Within r2SCAN+rVV10, ZrS₂(0001) (P3̄m1) grown on GeSe(100) (Pnma) is found to have a work of separation W_sep of 0.331 J/m², a closest atomic contact across the interface of 3.23 Å and an interface dipole of 0.726 eV.
Ga₄GeO₈(001) (C2/m) on top of CuInTe₂(110) (I4̄2d) was studied in r2SCAN+rVV10 with HSE06 band edges, where its valence band discontinuity ΔEv (positive if higher in the film) equals -3.24 eV and its conduction band discontinuity ΔEc (positive if higher in the film) equals 0.18 eV.